Simulation summary

r2SCAN+U predicts that Mg2NiO4 (space group Imma) (at 300 K) has a median mean free path of heat-carrying phonons of 98 nm, a median vg (heat carriers) of 4.6 km/s and a median τ of heat-carrying phonons of 19 ps.